Calculated properties

orthorhombic CrTiTaC3 (space group Imm2, #44), on the lattice of CrZrTaC3 | PBEsol | net magnetization: 0.3 μB per atom
monoclinic TlVO3 (space group Pc, #7) | r2SCAN | net magnetization: 0.0 μB per atom
hexagonal Li2O (space group P63/mmc, #194) | r2SCAN | net magnetization: 0.0 μB per atom
tetragonal Sc5Co2Ge (space group I4/mcm, #140) | r2SCAN | net magnetization: 0.0 μB per atom
LiCaNiF6 (space group P-31c) | r²SCAN+U | net magnetization: 0.0 μB per atom
orthorhombic YFeGa (space group Imma, #74) | r2SCAN (remark: the magnetic order is undecided) | net magnetization: 0.0 μB per atom
Lu5Cu3O12 (space group P1) | r²SCAN+U | net magnetization: 0.0 μB per atom
Sb5Te4 (space group P-3m1) | vdW-DF-cx | net magnetization: 0.0 μB per atom
orthorhombic CaNiRh (space group Imma, #74) | r2SCAN | net magnetization: 0.0 μB per atom
RbCuCl3 (space group C2/c) | r2SCAN | net magnetization: 0.0 μB per atom
orthorhombic ScNpS3 (space group Cmcm, #63) | r2SCAN | net magnetization: 0.0 μB per atom
Fe2PaF11 (space group Ibam) | r²SCAN+U | net magnetization: 0.0 μB per atom
Fe3Co2Pt6Ni (space group Amm2), at 1.5 GPa | PBEsol | net magnetization: 1.3 μB per atom
monoclinic Cd2Pb2As3N (space group C2, #5) | r²SCAN+rVV10 | net magnetization: 0.0 μB per atom
hexagonal Co3Si (space group P63/mmc, #194) | r2SCAN | net magnetization: 1.0 μB per atom
monoclinic NaAl(AsO4)F (space group C2/c, #15) | r2SCAN | net magnetization: 0.0 μB per atom
triclinic VTe4O12 (space group P1, #1) | r2SCAN | net magnetization: 0.0 μB per atom
tetragonal Hf4FeSi (space group P4/mcc, #124) | r2SCAN | net magnetization: 0.1 μB per atom
orthorhombic CaAu2Si (space group Cmcm, #63) | r2SCAN | net magnetization: 0.0 μB per atom
cubic AmAs (space group Fm-3m, #225) | PBEsol | net magnetization: 3.0 μB per atom
rhombohedral Sc2CrAl3 (space group R-3m, #166) | r2SCAN | net magnetization: 0.0 μB per atom
rhombohedral YSc3Se6 (space group R3, #146) | r²SCAN+rVV10 | net magnetization: 0.0 μB per atom
orthorhombic Ta6Si (space group Cmmm, #65) | r2SCAN | net magnetization: 0.0 μB per atom
triclinic ordered Ti2Ta0.5Nb0.5 (space group P-1, #2) | r2SCAN | net magnetization: 0.0 μB per atom
triclinic Hg2MnZnS2Se2 (space group P1, #1), +1.5% biaxial strain in the (001) plane | PBEsol | net magnetization: 0.0 μB per atom
tetragonal Ti2Co (space group I4/mmm, #139) | optB88-vdW | net magnetization: 0.1 μB per atom
monoclinic Na3PaNp2Se6 (space group C2/m, #12) | r²SCAN+rVV10 | net magnetization: 0.8 μB per atom
monoclinic Na2MgUTe4 (space group P2/m, #10) | r²SCAN+rVV10 | net magnetization: 0.2 μB per atom
monoclinic Ac5Sn2O12 (space group C2/m, #12) | r2SCAN | net magnetization: 0.1 μB per atom
orthorhombic Ti5MoFe6 (space group Immm, #71), +3.6% uniaxial strain along [100] | MVS (remark: doubtful) | net magnetization: 0.4 μB per atom
monoclinic Mn4FeGe (space group Cm, #8) | r2SCAN | net magnetization: 0.0 μB per atom
monoclinic Y3FeAg (space group P21/m, #11) | r2SCAN | net magnetization: 0.0 μB per atom